When LaMgZnNbN4 (P31) is calculated with r2SCAN, the conventional cell volume is 341.0 Å³ and the number of atoms in the cell is 24. When BaSrMgAs₂ (Cmc2₁, No. 36) is calculated with SG4, the unit-cell volume is 592.1 Å³ and the number of formula units Z is 4.